Simulation summary

PdCoIn2 in Fm-3m by r2SCAN (remark: without LO-TO splitting) -> highest phonon wavenumber at q = 0 (without LO–TO splitting) 162 cm-1
InAsS4 in I-4, As-site vacancy (V_{As}), under the most favorable growth conditions for the defect by r2SCAN+rVV10 with HSE06 band edges (remark: further charges may be stable) -> formation energy ΔEf with the Fermi level at the center of the bandgap 1.52 eV
A15 V3Ge in Pm-3n, W dopant on a vanadium site (W_{V}), 1 of 24 replaced by r2SCAN -> average DOS within approximately ±0.4 eV of the Fermi level 1.145 states/eV per atom
ZrRuSi in P-62m by r2SCAN -> elastic stiffness C11 346 GPa, elastic stiffness C12 124 GPa, elastic stiffness C13 150 GPa, elastic stiffness C33 289 GPa, elastic stiffness C44 127 GPa
V3SiC2 in P6_3/mmc by r2SCAN -> wavelength of the dip in R(λ) 540 nm, reflectivity at the bottom of the spectral dip 38 %
Se2F in P1, calculated at 300 K by r2SCAN+rVV10 -> median vg (heat carriers, lowest-κ direction) 1.1 km/s, median lifetime of heat-carrying phonons along the direction of lowest thermal conductivity 3.2 ps
C8H8N4S in P-1 by HSE06 -> calculated direct band gap 3.47 eV, calculated band gap including spin-orbit coupling 3.34 eV
CaUBr6 in C2/c by r2SCAN+rVV10 -> mh* (∥ b) 15 m₀, a-axis hole effective mass 15 m₀